Computed values

At the r²SCAN level, the Ag6Al5 (601) surface in Cm, no. 8 shows a surface energy of 0.75 J/m2.

At the r²SCAN level, the 2H-LiTaS2 (0001) surface (remark: may be polar) shows a surface energy of 1.26 J/m2.

According to r²SCAN+rVV10, the TiNb3Te3I5 (01-12) surface in R3m, no. 160 has a surface energy of 0.36 J/m2.

At the r²SCAN level, the Rb2CrO4 (210) surface in Pnma, no. 62 (nonmagnetic calculation) shows a surface energy of 0.30 J/m2.

According to r²SCAN, the PtSeTe (010) surface in P21/m, no. 11 (thickness t = 9.8 Å) (remark: doubtful: it includes the strain energy of another functional's geometry) has a surface energy of 0.88 J/m2.

At the r²SCAN level, the YbCN2 (10-17) surface in R-3m, no. 166 (remark: perhaps lowered by a distortion) shows a surface energy of 1.27 J/m2.

At the PET-OMAD-S (machine-learned potential) level, the Cd3S2Te (10-10) surface in P63mc, no. 186 (thickness t = 11.1 Å) shows a surface energy of 0.24 J/m2.

At the r²SCAN level, the LaGeSbO6 (2-1-12) surface in P312, no. 149 shows a surface energy of 1.14 J/m2.

According to r²SCAN, the ErAgTe2 (102) surface in P-421m, no. 113 has a surface energy of 0.44 J/m2.

According to r²SCAN, the Sc2InSe (10-10) surface in P63/mmc, no. 194 (top layer In (out of Sc2In), then 2 Sc (out of Sc2In) and 2 Se) has a surface energy of 0.71 J/m2.

At the r²SCAN level, the TaIrB (011) surface in Pnma, no. 62 shows a surface energy of 2.70 J/m2.

According to r²SCAN, the (011) surface of PbAl2O4 in Ama2 has a surface energy of 1.22 J/m2.

At the r²SCAN level, the ZrNb8 (21-30) surface in P-31m, no. 162 shows a surface energy of 2.26 J/m2.

At the r²SCAN level, the MgZnS2 (010) surface in Pna21, no. 33 (top layer MgZnS2, then MgZnS2, pattern: 2 of 2 that end so) shows a surface energy of 0.57 J/m2.

According to r²SCAN+rVV10, the YRu3B2 (30-31) surface in P6/mmm, no. 191 has a surface energy of 2.72 J/m2.

According to r²SCAN, the Y3IrO6 (21-31) surface in R-3, no. 148 (remark: may be polar) has a surface energy of 1.35 J/m2.